Formula; Symmetry; Functional; Result
Li2Pd3O7 (lithium palladium oxide); P3; r2SCAN meta-GGA; high-frequency dielectric constant ε∞ (r2SCAN) 6.61
CsCl-type ZrCu; -; DFT (PBE); volume 18 Å³/atom